Computed values

Formula	Space group	System	Functional	Remark	Result
Ta₂GaC	R3m	-	DFT-r2SCAN	-	DOS near EF (about ±0.4 eV) 0.298 states/eV per atom
Ti₂Sn	P6₃/mmc	Ta_Ti defect (11-fold site), substituted fraction x = 1/24	SCAN+rVV10	doubtful: the cell isn't fully relaxed	DOS near EF (about ±0.4 eV) 0.841 states/eV per atom
Mg₃IrZn₈	P3m1	Mn_Mg defect (next to 4 Mg and 12 Zn), substituted fraction x = 1/9	DFT-HSE06	-	DOS near EF (about ±0.4 eV) 0.216 states/eV per atom; spin polarization near EF -10.60 %; total magnetization of the cell 2.942 μB; max. atomic spin moment ms 4.398 μB
Sc6SnGeSe4	C2/m	-	DFT-HSE06	-	DOS near EF (about ±0.4 eV) 0.340 states/eV per atom